double perovskite barium nickel tungstate by DFT-PBEsol (remark: other calculations of this phase find no net moment) -> net moment per formula unit 2.0 μB
monoclinic AlHgS$_{2}$ (C2/m) by r2SCAN+rVV10 -> net moment per formula unit 0.00 μB